{"compound": "Ca6 Pt5", "space_group": "Immm", "method": "r2SCAN", "total DOS at the Fermi energy calculated with SOC [per eV per atom]": 0.32, "E_coh (SOC) [eV/atom]": 4.32}